Calculated properties

Calculations on InPrSr₂Te₅ (Cmc2₁) with r2SCAN+rVV10 yield a unit-cell volume of 1254 Å³, a number of formula units Z of 4 and a volume per atom of 34.83 Å³.